DFT results

DFT (r2SCAN) run on hexagonal BaCdOSe (P63mc) finished: volume of the conventional unit cell = 203.7 Å³, number of formula units Z = 2
DFT (r2SCAN) run on monoclinic Lu2Zn2O5 (P21/c) finished: unit-cell volume = 933.8 Å³, number of atoms in the cell = 72, volume per atom = 12.97 Å³
DFT (r2SCAN) run on monoclinic HfZrO2 (Cm) finished: volume of the unit cell = 304.6 Å³, number of formula units Z = 6, volume per atom = 12.69 Å³
r2SCAN+SOC run on Hf4AuCu2Ga (R-3m) finished: unit cell volume (hexagonal axes, 24 atoms) = 424.8 Å³
r2SCAN+D3(BJ) run on NbWSSe3 (P3m1) finished: volume of the unit cell = 123.6 Å³, number of atoms in the cell = 6
r2SCAN+rVV10 run on rhombohedral Ba3Al2Si2H4 (R-3m) finished: unit cell volume (hexagonal axes, Z = 3) = 690.4 Å³
PET-OMat-S (machine-learned potential) run on trigonal BeCd2S2Se (P3m1) finished: unit cell volume = 138.8 Å³, number of atoms in the cell = 6
PBE+D3 run on La3Ni (Pnma) finished: volume of the conventional unit cell = 456.3 Å³, number of atoms in the cell = 16
SCAN+rVV10 run on zinc-blende ZnTe finished: cell volume V = 222.3 Å³, number of atoms in the cell = 8
DFT (PBEsol) run on orthorhombic Zr3Co6Al2In (Immm) finished: cell volume V = 334.1 Å³, number of atoms in the cell = 24
hybrid DFT (HSE06) run on orthorhombic W2B3 (Cmcm) finished: cell volume V = 186.2 Å³, number of formula units Z = 4, volume per atom = 9.312 Å³
DFT (PBEsol) run on hexagonal diamond Si (P63/mmc) finished: cell volume (4 atoms) = 80.43 Å³